DFT results

## Zn4Al (R-3m)
r2SCAN meta-GGA results
phonon-limited resistivity at 300 K along the best direction in r2SCAN, with any correction for spin-orbit coupling: 4.53 μΩ cm